Calculated properties

CaH2At2 (space group C2/m) was studied in r2SCAN+rVV10 shifted to the HSE06 gap, where its n(0) equals 1.92, its electronic part of the relative permittivity (ε$_{el}$) equals 3.70, its refractive index at a wavelength of 589 nm equals 1.99, its Δn (long-wavelength limit) equals 0.062, its double refraction for 589 nm light equals 0.074 and its Abbe value equals 19.